1. Sr₂La₂Cr₃MoO₁₂ (C2/m, monoclinic): r²SCAN + SOC total spin magnetisation (μ₀M_spin) 0.10 T
2. Ba₃GaN₃ (P6₃/m, hexagonal), at 300 kelvin: DFT-r2SCAN lattice thermal conductivity along the a axis 1.8 W m-1 K-1, LTC along the b-axis 1.8 W m-1 K-1, κ_ph ∥ c 3.3 W m-1 K-1
3. MgHg₃Se₄ (P4̄3m, cubic), lithium on the magnesium site (Li_Mg), at the allowed chemical potentials that minimize its formation energy: r²SCAN+rVV10 with HSE06 band edges (remark: further charges may be stable) defect formation energy at mid-gap 0.44 eV
4. La₂PdAu₃Sn₄ (P4̄m2, tetragonal): DFT-r2SCAN modulus of the palladium nuclear quadrupole coupling e²Qq/h 46.8 MHz, Pd NQR frequency ν_NQR (highest line) 14.1 MHz
5. HfSn₄S₆Se₄ (P3m1, trigonal), (0001) in-plane biaxial strain of +1.5%, no out-of-plane cell relaxation: rVV10 total energy per atom referenced to zero strain 4.670 meV per atom, average of the two in-plane principal stresses (tension taken as positive) 1.947 GPa
6. Ca₂YMg₉ (R3̄m, rhombohedral): DFT-r2SCAN density of states at the Fermi energy 0.56 per eV per atom
7. LuIn₂GaN₄ (P3m1, trigonal): DFT-r2SCAN lowest zone-centre optic mode frequency (negative when imaginary) 58.10 cm-1, average lattice thermal conductivity at room temperature 37.49 W m-1 K-1, κ_L (⊥ c, 300 K) 44.30 W m-1 K-1, lattice thermal conductivity in the c direction at room temperature 23.87 W m-1 K-1, mean phonon thermal conductivity κ_ph at room temperature, excluding phonon-isotope scattering 37.93 W m-1 K-1
8. Li₃Hg (Fm3̄m, cubic): DFT-r2SCAN ρ(300 K) 21.0 μΩ cm
9. germanium-antimony-selenium-sulfur glass (5 at.% Ge, 34 at.% Sb, 56 at.% Se and 5 at.% S): r²SCAN+rVV10 (remark: a learned potential made the glass) density 4.97 g/cm^3
10. Ba₂FeBiO₆(110) (Fm3̄m, cubic), 5.8 Å slab: DFT-r2SCAN (remark: not the ground state) net magnetic moment μ 0.30 μ_B/atom
11. RbYCuSe₃ (P2₁/m, monoclinic): r²SCAN+rVV10 ρλ figure of merit along the worst transport axis 185 ×10⁻¹⁶ Ω m²
12. MnCuZnGa (Pmmm, orthorhombic): DFT-r2SCAN ρλ figure of merit along the worst transport axis 18.4 ×10⁻¹⁶ Ω m²